Simulation summary

Pd3Pb2As [R-3m, No. 166]; PET-MAD-S 1.6 (machine-learned potential); unit cell volume (hexagonal axes) 349.1 Å³; number of formula units Z 3; volume per atom 19.40 Å³
potassium trifluorostannate(II) [P21/m, No. 11]; PBEsol; unit cell volume (10 atoms) 198.7 Å³; volume per atom 19.87 Å³
HgCd2SeTe2 [I-4m2, No. 119]; PBEsol; unit cell volume (12 atoms) 387.3 Å³
Hf2Mg2As3P [Pm, No. 6]; HSE06; unit cell volume 160.5 Å³; number of formula units Z 1
Au2CsF7 [Cmce, No. 64]; r²SCAN; unit cell volume (40 atoms) 708.0 Å³
PbFCl [F-43m, No. 216]; LDA; unit cell volume 263.0 Å³; number of formula units Z 4
indium selenochloride [Pmmn, No. 59]; HSE06+D3; unit cell volume 149.6 Å³; number of formula units Z 2
WCs4S5 [P21/m, No. 11]; r²SCAN; unit cell volume (Z = 4) 1506 Å³
YHTe [P-6m2, No. 187]; r2SCAN+rVV10; unit cell volume (Z = 1) 58.11 Å³
Cd3ZnSe2STe [Pm, No. 6]; PET-MAD-S 1.6 (machine-learned potential); unit cell volume 221.5 Å³; number of formula units Z 1
LaRhCo2 [R-3m]; HSE06; unit cell volume (hexagonal axes) 239.8 Å³; number of formula units Z 3
SrScAgTe3 [Cmcm]; AM05; unit cell volume 676.3 Å³; number of formula units Z 4; volume per atom 28.18 Å³
In8PAs7 [R3, No. 146]; PBE; unit cell volume (hexagonal axes) 1279 Å³; number of formula units Z 3
AlGaInP3 [P3m1, No. 156]; PBEsol; unit cell volume (6 atoms) 131.5 Å³
Ga6Ti [I4/mmm, No. 139]; r²SCAN; unit cell volume (Z = 8) 926.8 Å³; volume per atom 16.55 Å³
MoScC2 [R-3m, No. 166]; r²SCAN; unit cell volume (hexagonal axes) 133.1 Å³; number of atoms in the cell 12